Calculated properties

## Ir₂BaB₂ (Fddd, No. 70)
r²SCAN results
unit cell volume: 644.0 Å³
number of atoms in the cell: 40

## InTlSr₂Br₆ (R3, No. 146)
GGA-PBEsol results
unit cell volume (hexagonal axes, 30 atoms): 1126 Å³
volume per atom: 37.55 Å³

## LaGe₃ (P6₃/mmc, No. 194)
r²SCAN results
unit cell volume: 175.6 Å³
number of atoms in the cell: 8
volume per atom: 21.95 Å³

## PtCo₈Ni₂ (C2/m, No. 12)
r²SCAN results
unit cell volume (22 atoms): 246.6 Å³

## carbon diselenide (CSe₂) (P4₂/mnm, No. 136)
r²SCAN+D3(BJ) results
unit cell volume (Z = 2): 185.7 Å³

## yttrium metaborate (YB₃O₆) (Ibam, No. 72)
r²SCAN results
unit cell volume (40 atoms): 391.7 Å³
volume per atom: 9.793 Å³

## GeSi₃O₈ (P3m1, No. 156)
rigid-ion Morse (force field) results
unit cell volume: 215.2 Å³
number of formula units Z: 1

## Ba₂Sb (Fm3̄m, No. 225)
r²SCAN results
unit cell volume: 561.4 Å³
number of formula units Z: 4